According to PBEsol+DMFT at 600 K, MoNiCl6 (space group R-3) (double counting: following, kelvin: 600) has a magnetic-ion share of the DOS at whichever edge of that gap has the smaller share of 0.00 %. At the PBEsol+DMFT at 600 K level, Ni2Sr3O6 (space group I4/mmm) shows a magnetic-ion share of the DOS at whichever edge of that gap has the smaller share of 0.00 %.